First-principles data

compound, symmetry, system, method, HSE06 driving force for photocatalytic H₂ evolution at pH 7 [eV], depth of the valence band edge below the water oxidation level at pH 7 with the HSE06 hybrid functional [eV], HSE06 limiting driving force for water splitting at pH 7 on the most stable surface [eV]
ordered Cs1.5Na0.5WS4, P-3m1, "(0001) surface plane, against: water", "band alignment (HSE06, as a correction to r²SCAN+rVV10)", 0.87, 0.80, 0.80